We ran HSE06 hybrid DFT on Ag1 Ga1 Hg2 S4 in I-42m, tetragonal and found that its calculated band gap is 1.19 eV.
We ran r2SCAN+U shifted to the HSE06 gap on La1 Mo1 O4 in I41/a, tetragonal and found that its refractive index at 589 nm (across c) is 2.28 and its refractive index at 589 nm (along c) is 2.14.
We ran r2SCAN meta-GGA on Ir3 La2 P4 V1 in P-4m2, tetragonal and found that its mean Bader charge (La) is 1.59 e, its mean Bader charge (V) is 1.03 e, its mean Bader charge (Ir) is -0.73 e and its mean Bader charge (P) is -0.50 e.
When the (110) surface of ZrTi2C3 in I4/mmm (8.9 Å film) is calculated with r2SCAN meta-GGA, the work function is 4.13 eV.
We ran DFT (PBEsol) on ordered Sc0.6In0.4N in Immm, orthorhombic (biaxially strained by +1.5% in the (100) plane) (remark: doubtful) and found that its mean electronic relative permittivity is 10.10 and its long-wavelength refractive index (mean over directions) is 3.179.
When P on Si's site in Ca2SiB2O7 in P-421m is calculated with r2SCAN with HSE06 band edges, the unpaired electrons (charge +1) is 0.00, the unpaired electrons (charge -1) is 0.00, the unpaired electrons (charge -2) is 1 and the unpaired electrons (charge -3) is 0.00.
We ran r2SCAN+rVV10 on Bi1 Cl1 Hg1 O2 in P21/m, monoclinic and found that its volume is 19.2 Å³/atom.
We ran r2SCAN meta-GGA on Au3 Cu1 Y4 in Pmm2, orthorhombic and found that its width of hyperbolic range is 0.00 eV and its mean interband ε2 from 800 to 2500 nm is 42.
We ran r2SCAN meta-GGA on Ag2NiCr3Se8 in R-3m and found that its energy of formation is -0.55 eV/atom.
When Au3 Ir2 Ti3 in P-62m, hexagonal is calculated with r2SCAN meta-GGA, the mean Bader basin volume (Ti) is 9.4 Å³, the mean Bader basin volume (Ir) is 20.3 Å³ and the mean Bader basin volume (Au) is 20.6 Å³.
When CuZn3InS5 in C2221 is calculated with r2SCAN+rVV10, the bulk modulus is 80 GPa.
We ran r2SCAN meta-GGA on Mg3MnAu4 in P4/mmm and found that its states at Fermi level with spin-orbit coupling is 0.31 per eV per atom.
When Cu5 S2 Te2 in C2/m, monoclinic is calculated with r2SCAN meta-GGA, the plasma frequency is 2.32 eV, the rms Fermi velocity is 3.10 ×10⁵ m/s, the resistivity times mean free path is 30.1 ×10⁻¹⁶ Ω m², the lowest plasma frequency is 1.36 eV, the highest plasma frequency is 3.25 eV and the resistivity times mean free path along best axis is 16.4 ×10⁻¹⁶ Ω m².
When Ce3 Pa1 Rb3 Te8 in R-3m, rhombohedral is calculated with r2SCAN+rVV10, the distance to the next valence band of its spin is 0.16 eV and the distance to the valence top of the other spin is 1.02 eV.
When the 119Sn Mössbauer spectrum of PdSn(BO3)2 in P-1 is calculated with r2SCAN meta-GGA, the isomer shift against CaSnO3 or SnO2 (Sn) is 0.06 mm/s, the quadrupole splitting (Sn) is 1.40 mm/s, the field gradient Vzz (Sn) is -16.7 ×10²¹ V/m² and the field gradient's asymmetry (Sn) is 0.27.
We ran PET-OMAD-S (machine-learned potential) on Ag3 As2 Cs3 in R-3m, rhombohedral and found that its lowest optical phonon at the zone centre (negative if imaginary) is 36.75 cm⁻¹.
When Br2 Cl1 H1 Rb4 in P2/m, monoclinic (uniaxial [001] strain of -1%) is calculated with CHGNet 0.3.0+D3(BJ) (machine-learned potential), the volume is 36.7 Å³/atom.
We ran r2SCAN+rVV10 on K2MgPu2Se6 in C2/m and found that its net moment is 0.73 μB/atom.
When I4 Pb1 V1 in C2/m, monoclinic is calculated with r2SCAN+U+rVV10, the sizes of spin moments (with spin-orbit coupling, V) is 2.72 μB and the net spin moment (with spin-orbit coupling) is 3.00 μB per formula unit.
When the (110) face of In1 La3 O6 in Cmc21, orthorhombic (O-terminated, with La beneath, from the bulk band edges) is calculated with r2SCAN meta-GGA, the surface ionization energy is 5.19 eV.
We ran r2SCAN meta-GGA on Pd1 Pt5 Rh4 in P4/mmm, tetragonal and found that its sizes of spin moments (with spin-orbit coupling, Pd) is 0.24 μB and its net spin moment (with spin-orbit coupling) is 1.35 μB per formula unit.
We ran r2SCAN meta-GGA on Ni3 Te4 V1 in P-43m, cubic and found that its site moments (Ni) is 0.38 μB and its site moments (V) is 1.01 μB.
When As2 Cs5 Ge1 Sb1 in Pnma, orthorhombic is calculated with HSE06 hybrid DFT, the calculated least direct gap is 1.27 eV, the density is 4.40 g/cm³ and the energy above competing phases is -1 meV/atom.
When Hg3Te3SO12 in P-1 is calculated with r2SCAN+rVV10, the field gradient Vzz (S) is 0.91 ×10²¹ V/m², the field gradient's asymmetry (S) is 0.37, the quadrupole coupling size (S) is 1.53 MHz and the highest NQR line (S) is 0.781 MHz.